Simulation summary

When melt-quenched amorphous HfO2-BaO (molar ratio 65:35) is calculated with r²SCAN+rVV10 (remark: a learned potential made the glass; this method failed its lab check; its conductivities tend to be low), the Allen-Feldman thermal conductivity at 300 K is 0.602 W/(m K) and the thermal diffusivity at 300 K is 0.281 mm²/s.

When amorphous Si89N11 at 2.512 g/cm³ is calculated with r²SCAN+rVV10 (remark: a learned potential made the glass; this method failed its lab check; its conductivities tend to be low), the Allen-Feldman thermal conductivity at 300 K is 0.789 W/(m K) and the thermal diffusivity at 300 K is 0.437 mm²/s.

When melt-quenched amorphous TiO2-Bi2O3-Ta2O5-La2O3 (molar ratio 49.6:23.3:18:9) is calculated with r²SCAN+rVV10 (remark: a learned potential made the glass; this method failed its lab check; its conductivities tend to be low), the Allen-Feldman thermal conductivity at 300 K is 0.703 W/(m K) and the thermal diffusivity at 300 K is 0.304 mm²/s.

We ran r²SCAN+rVV10 on melt-quenched amorphous Zr0.67Lu0.33O0.73N0.73 (remark: a learned potential made the glass; this method failed its lab check; its conductivities tend to be low) and found that its Allen-Feldman thermal conductivity at 300 K is 0.789 W/(m K) and its thermal diffusivity at 300 K is 0.347 mm²/s.

When melt-quenched amorphous P2O5/La2O3-doped SiO2 (6.7 mol% P2O5 and 5.6 mol% La2O3) is calculated with r²SCAN+rVV10 (remark: a learned potential made the glass; this method failed its lab check; its conductivities tend to be low), the Allen-Feldman thermal conductivity at 300 K is 0.747 W/(m K) and the thermal diffusivity at 300 K is 0.439 mm²/s.